Calculated properties

| Compound | Space group | Theory | Remark | Result |
|---|---|---|---|---|
| BaMgZn12 | Fm-3c | r²SCAN | - | total magnetic moment per formula unit 0.00 μB |
| Eu2ZnH4Br2 | C2 | r²SCAN | the magnetic order is undecided | magnetic moment per formula unit 14.00 μB |
| Ba5Ni4CO13 | Pm | r²SCAN | another spin order may be lower | magnetic moment 4.05 μB/formula unit |
| CrIrPt2 | P4mm | r²SCAN | - | total spin moment 0.00 μB/formula unit |
| scheelite-type SrCrO4 | - | r²SCAN | - | net moment per formula unit 0.00 μB |
| ZrTa4C5 | I4/m | r²SCAN | - | total spin moment 0.00 μB/formula unit |
| IrHg | P4/mmm | r²SCAN | - | total spin moment 0.35 μB per formula unit |
| RuAsSe | P2_1/c | r2SCAN+rVV10 | - | net magnetic moment 0.00 μB/formula unit |